Computed values

Formula & Symmetry & Theory & Result \\
\hline
AlGaP$_2$ & P3m1, No. 156 & PW91 & volume of the conventional unit cell 84.70 Å³; number of atoms in the cell 4 \\
MgIrSb2 & R3m & DFT-PBE & volume of the conventional unit cell (hexagonal axes, 12 atoms) 355.1 Å³ \\